Simulation summary

At the DFT (r2SCAN) level, Co3Rh4Sb [P4/mmm] shows a conventional cell volume (Z = 1) of 108.9 Å³.